Q: What does DFT-r2SCAN give for BZT (Ba3ZnTa2O9) (temperature: 600 K)?
A: The a-axis lattice thermal conductivity is 2.8 W/m·K, the b-direction phonon thermal conductivity kph is 2.8 W/m·K and the lattice thermal conductivity along the c axis is 2.3 W/m·K.

Task: estimate the DFT-r2SCAN result for CuF3 (space group R-3c) (at 600 K).
Answer: a-axis lattice thermal conductivity 5.8 W/m·K, b-direction phonon thermal conductivity kph 5.8 W/m·K and lattice thermal conductivity along the c axis 9.4 W/m·K

Q: What does DFT-r2SCAN give for Cu2Cr3TiS8 (space group R-3m) (at 600 K) (remark: metallic, and in good metals electrons carry most of the heat; the lattice part leaves out scattering by electrons, so may be too high)?
A: The lattice thermal conductivity κL is 4.4 W/m·K, the κL (isotopically pure) is 4.4 W/m·K, the lattice contribution to the thermal conductivity with 100 nm grains is 2.5 W/m·K, the thermal diffusivity of the lattice is 1.9 mm²/s, the CV per unit volume is 2.33 MJ/(m³ K) and the heat-capacity-weighted mean anharmonic linewidth relative to frequency (%) is 4.3.

Task: estimate the r²SCAN+rVV10 result for BaCaMgBi2 (space group Cmc21) (at 300 K).
Answer: a-axis lattice thermal conductivity 2.5 W/m·K, b-direction phonon thermal conductivity kph 1.8 W/m·K and lattice thermal conductivity along the c axis 1.5 W/m·K

Q: What does DFT-r2SCAN give for Zn5SeS4 (space group I-4m2) (at 300 K)?
A: The a-axis lattice thermal conductivity is 20 W/m·K, the b-direction phonon thermal conductivity kph is 20 W/m·K and the lattice thermal conductivity along the c axis is 15 W/m·K.

Task: estimate the DFT-r2SCAN result for defect chalcopyrite MnGa2Se4 (temperature: 300 K).
Answer: lattice thermal conductivity κL 6.5 W/m·K, κL (isotopically pure) 6.6 W/m·K, lattice contribution to the thermal conductivity with 100 nm grains 3.4 W/m·K, thermal diffusivity of the lattice 4.2 mm²/s, CV per unit volume 1.55 MJ/(m³ K) and heat-capacity-weighted mean anharmonic linewidth relative to frequency (%) 0.85

Q: What does DFT-r2SCAN give for NdAl3(BO3)4 (space group C2/c) (temperature: 300 K)?
A: The lattice thermal conductivity κL is 7.6 W/m·K, the κL (isotopically pure) is 7.8 W/m·K, the lattice contribution to the thermal conductivity with 100 nm grains is 5.7 W/m·K, the thermal diffusivity of the lattice is 2.9 mm²/s, the CV per unit volume is 2.65 MJ/(m³ K) and the heat-capacity-weighted mean anharmonic linewidth relative to frequency (%) is 1.0.

Q: What does DFT-r2SCAN give for SrTaO2N (space group Cc) (at 300 K)?
A: The lattice thermal conductivity κL is 4.5 W/m·K, the κL (isotopically pure) is 4.5 W/m·K, the lattice contribution to the thermal conductivity with 100 nm grains is 3.8 W/m·K, the thermal diffusivity of the lattice is 1.8 mm²/s, the CV per unit volume is 2.51 MJ/(m³ K) and the heat-capacity-weighted mean anharmonic linewidth relative to frequency (%) is 2.5.

Task: estimate the r²SCAN+U result for CoPtO2 delafossite (temperature: 600 K) (remark: metallic, and in good metals electrons carry most of the heat; by r2SCAN, their part is 190 W/(m K) at 300 K; the lattice part leaves out scattering by electrons, so may be too high).
Answer: a-axis lattice thermal conductivity 52 W/m·K, b-direction phonon thermal conductivity kph 52 W/m·K and lattice thermal conductivity along the c axis 54 W/m·K

Q: What does DFT-r2SCAN give for G-phase MnAl12 (temperature: 300 K) (remark: metallic, and in good metals electrons carry most of the heat; the lattice part leaves out scattering by electrons, so may be too high)?
A: The lattice thermal conductivity κL is 5.6 W/m·K, the κL (isotopically pure) is 5.6 W/m·K, the lattice contribution to the thermal conductivity with 100 nm grains is 4.6 W/m·K, the thermal diffusivity of the lattice is 2.4 mm²/s, the CV per unit volume is 2.31 MJ/(m³ K) and the heat-capacity-weighted mean anharmonic linewidth relative to frequency (%) is 1.5.

Q: What does DFT-r2SCAN give for LiSm2OsO6 (space group P2_1/c) (temperature: 300 K)?
A: The lattice thermal conductivity κL is 3.7 W/m·K, the κL (isotopically pure) is 3.7 W/m·K, the lattice contribution to the thermal conductivity with 100 nm grains is 2.6 W/m·K, the thermal diffusivity of the lattice is 1.3 mm²/s, the CV per unit volume is 2.75 MJ/(m³ K) and the heat-capacity-weighted mean anharmonic linewidth relative to frequency (%) is 3.2.

Q: What does DFT-r2SCAN give for MgCdZn2O4 (space group I-42m) (temperature: 300 K)?
A: The lattice thermal conductivity κL is 14 W/m·K, the κL (isotopically pure) is 15 W/m·K, the lattice contribution to the thermal conductivity with 100 nm grains is 7.1 W/m·K, the thermal diffusivity of the lattice is 5.5 mm²/s, the CV per unit volume is 2.58 MJ/(m³ K) and the heat-capacity-weighted mean anharmonic linewidth relative to frequency (%) is 1.1.

Q: What does DFT-r2SCAN give for Sr7CaPd2O12 (space group R32) (temperature: 300 K)?
A: The lattice thermal conductivity κL is 4.0 W/m·K, the κL (isotopically pure) is 4.1 W/m·K, the lattice contribution to the thermal conductivity with 100 nm grains is 2.9 W/m·K, the thermal diffusivity of the lattice is 1.7 mm²/s, the CV per unit volume is 2.39 MJ/(m³ K) and the heat-capacity-weighted mean anharmonic linewidth relative to frequency (%) is 1.7.

Task: estimate the DFT-r2SCAN result for Al2CO (space group R-3m) (temperature: 600 K).
Answer: lattice thermal conductivity κL 7.5 W/m·K, κL (isotopically pure) 7.5 W/m·K, lattice contribution to the thermal conductivity with 100 nm grains 6.4 W/m·K, thermal diffusivity of the lattice 2.0 mm²/s, CV per unit volume 3.71 MJ/(m³ K) and heat-capacity-weighted mean anharmonic linewidth relative to frequency (%) 3.3

Task: estimate the r²SCAN+U+rVV10 result for α-VO(SO4) (temperature: 600 K).
Answer: a-axis lattice thermal conductivity 8.1 W/m·K, b-direction phonon thermal conductivity kph 8.1 W/m·K and lattice thermal conductivity along the c axis 2.9 W/m·K

Q: What does DFT-r2SCAN give for Al2SiO4F2 (space group Pnma) (temperature: 600 K)?
A: The lattice thermal conductivity κL is 11 W/m·K, the κL (isotopically pure) is 11 W/m·K, the lattice contribution to the thermal conductivity with 100 nm grains is 8.0 W/m·K, the thermal diffusivity of the lattice is 2.9 mm²/s, the CV per unit volume is 3.79 MJ/(m³ K) and the heat-capacity-weighted mean anharmonic linewidth relative to frequency (%) is 1.6.

Task: estimate the r²SCAN+U result for NiFeTa4O12 (space group Cmmm) (temperature: 600 K).
Answer: lattice thermal conductivity κL 3.2 W/m·K, κL (isotopically pure) 3.2 W/m·K, lattice contribution to the thermal conductivity with 100 nm grains 2.7 W/m·K, thermal diffusivity of the lattice 0.97 mm²/s, CV per unit volume 3.33 MJ/(m³ K) and heat-capacity-weighted mean anharmonic linewidth relative to frequency (%) 7.5

Task: estimate the r²SCAN+U result for Co2(OH)3Cl (space group C2/m) (temperature: 300 K).
Answer: a-axis lattice thermal conductivity 5.0 W/m·K, b-direction phonon thermal conductivity kph 4.0 W/m·K and lattice thermal conductivity along the c axis 4.5 W/m·K

Task: estimate the DFT-r2SCAN result for YbAl2S4 (space group Cccm) (temperature: 600 K).
Answer: a-axis lattice thermal conductivity 3.0 W/m·K, b-direction phonon thermal conductivity kph 0.83 W/m·K and lattice thermal conductivity along the c axis 0.83 W/m·K

Task: estimate the DFT-r2SCAN result for HfSnO4 (space group Cmmm) (temperature: 300 K).
Answer: a-axis lattice thermal conductivity 27 W/m·K, b-direction phonon thermal conductivity kph 25 W/m·K and lattice thermal conductivity along the c axis 47 W/m·K

Q: What does r²SCAN+U give for ScCrTeO6 (space group P-31c) (temperature: 600 K)?
A: The a-axis lattice thermal conductivity is 7.2 W/m·K, the b-direction phonon thermal conductivity kph is 7.2 W/m·K and the lattice thermal conductivity along the c axis is 5.2 W/m·K.

Task: estimate the DFT-r2SCAN result for La2O3 (space group R-3c) (temperature: 600 K).
Answer: a-axis lattice thermal conductivity 3.0 W/m·K, b-direction phonon thermal conductivity kph 3.0 W/m·K and lattice thermal conductivity along the c axis 2.4 W/m·K

Q: What does DFT-r2SCAN give for MgMoO4 (space group Cmcm) (temperature: 300 K)?
A: The a-axis lattice thermal conductivity is 9.7 W/m·K, the b-direction phonon thermal conductivity kph is 7.2 W/m·K and the lattice thermal conductivity along the c axis is 6.6 W/m·K.

Task: estimate the r²SCAN+rVV10 result for Al3AsTe3 (space group Cm) (temperature: 600 K).
Answer: a-axis lattice thermal conductivity 2.5 W/m·K, b-direction phonon thermal conductivity kph 5.4 W/m·K and lattice thermal conductivity along the c axis 2.7 W/m·K